Calculated properties

Compound & Symmetry & Theory & Result \\
\hline
Bi$_{2}$MgO$_{4}$ & C2/m & DFT-r2SCAN & volume of the unit cell 201.9 Å³; number of formula units Z 2 \\
Ho$_{6}$SbO$_{12}$ & R$\bar{3}$ & DFT-r2SCAN & unit cell volume (hexagonal axes) 759.2 Å³; number of atoms in the cell 57 \\
VNi$_{3}$Te$_{4}$ & P$\bar{4}$3m & DFT-r2SCAN & unit-cell volume (8 atoms) 186.2 Å³; volume per atom 23.28 Å³ \\
Sn2WMoS8 & Pmm2 & DFT-PBEsol & conventional cell volume 233.6 Å³; number of formula units Z 1 \\